According to vdW-DF-C09, B2GaRh2 in #139 has a unit cell volume (10 atoms) of 111.3 Å³ and a volume per atom of 11.13 Å³.

At the PBE+SOC level, rock-salt GeS in Fm-3m shows a unit cell volume of 160.4 Å³ and a number of atoms in the cell of 8.

According to hybrid DFT (HSE06), tungsten tetrachloride in #12 has a unit cell volume (20 atoms) of 572.8 Å³.

According to PBE+D3(BJ), Fe4STe3 in #38 has a unit cell volume (16 atoms) of 309.5 Å³.

At the hybrid DFT (HSE06) level, AlB2-type titanium diboride in #191 shows a unit cell volume of 25.18 Å³, a number of atoms in the cell of 3 and a volume per atom of 8.393 Å³.

At the hybrid DFT (HSE06) level, Au6BiCd in #25 shows a unit cell volume (8 atoms) of 154.6 Å³.

At the DFT-PBEsol level, Nb2AuB2 in Cmmm shows a unit cell volume of 124.6 Å³ and a number of formula units Z of 2.

At the hybrid DFT (HSE06) level, Al4HfTi in #216 shows a unit cell volume (24 atoms) of 396.5 Å³ and a volume per atom of 16.52 Å³.

According to DFT-PBEsol, Ga5N3P2 in #166 has a unit cell volume (hexagonal axes) of 361.4 Å³, a number of formula units Z of 3 and a volume per atom of 12.05 Å³.

At the N12 level, Hg2Se3Zn in #8 shows a unit cell volume (12 atoms) of 323.8 Å³.

At the r2SCAN+rVV10 level, Na5(IO3)4F·2H2O in I4 shows a unit cell volume (Z = 2) of 866.3 Å³.

At the DFT-PBE level, Ba2O6SnTi in #38 shows a unit cell volume of 281.0 Å³ and a number of atoms in the cell of 20.

At the r2SCAN+rVV10 level, Nb2O7PbTl2 in #12 shows a unit cell volume (Z = 2) of 359.5 Å³.

At the DFT (LDA) level, As3Ga2In2Sb in #25 shows a unit cell volume of 209.2 Å³ and a number of formula units Z of 1.

According to DFT (r2SCAN), GeNi2Si3Zr3 in #8 has a unit cell volume of 280.4 Å³ and a number of formula units Z of 2.

According to r2SCAN+D3(BJ)-ATM, Sc2SnN in R-3m has a unit cell volume (hexagonal axes) of 201.6 Å³ and a number of atoms in the cell of 12.

At the r2SCAN+rVV10 level, MgO4Rb2Ti in #9 shows a unit cell volume of 546.2 Å³ and a number of atoms in the cell of 32.

According to DFT (r2SCAN), Cd3GaSn4Sr2 in #115 has a unit cell volume of 280.7 Å³ and a number of atoms in the cell of 10.

According to r2SCAN0, BeS3Zn2 in #156 has a unit cell volume of 106.9 Å³ and a number of formula units Z of 1.

According to DFT-PBEsol, AuV2 in #12 has a unit cell volume of 173.5 Å³, a number of formula units Z of 4 and a volume per atom of 14.46 Å³.

According to DFT (r2SCAN), Cu6NbSe8Ti in #111 has a unit cell volume (Z = 1) of 361.6 Å³.

According to DFT-PBEsol, BaCdMoO6Sr in #216 has a unit cell volume (40 atoms) of 559.7 Å³ and a volume per atom of 13.99 Å³.

At the DFT (r2SCAN) level, Zr2MnFe3 in P63/mmc shows a unit cell volume of 183.1 Å³ and a number of formula units Z of 2.

According to MACE-MPA-0 (machine-learned potential), Al2BiLa3O9 in #123 has a unit cell volume of 196.7 Å³ and a number of formula units Z of 1.

At the DFT-PBEsol level, Ge7Sn3 in #119 shows a unit cell volume of 524.7 Å³ and a number of formula units Z of 2.

According to PET-OMat-S (machine-learned potential), Eu2Zn2SiGe in P-6m2 has a unit cell volume of 135.8 Å³ and a number of formula units Z of 1.

According to DFT-PBE, B2 AuY has a unit cell volume (Z = 1) of 46.80 Å³.

According to r2SCAN+U, CoV3Sb2(PO4)6 in P1 has a unit cell volume (36 atoms) of 469.4 Å³.

According to MACE-MPA-0 (machine-learned potential), NbNiSi in P4/nmm has a unit cell volume of 82.50 Å³ and a number of atoms in the cell of 6.

According to DFT (r2SCAN), Ge10Sc11 in #139 has a unit cell volume of 1617 Å³ and a number of formula units Z of 4.

According to DFT (r2SCAN), InLuPt2 in #44 has a unit cell volume (24 atoms) of 446.2 Å³.

At the r2SCAN+D3(BJ)-ATM level, vacancy-ordered double perovskite rubidium hexachlorostannate shows a unit cell volume (36 atoms) of 1023 Å³.